Calculated properties

Formula; Symmetry; Case; Theory; Calculated band gap [eV]
NiCu16ZnGe6; Pm; -; HSE06 hybrid DFT; 0.00
Ru2CuAl3; P3m1; on the lattice of Ag2CuAl3; r2SCAN meta-GGA; 0.00
monoclinic C14H12N2NiO4; P2_1/c; -; r2SCAN+rVV10; 1.79
rhombohedral CaLaBiTe; R3m; -; MVS; 0.84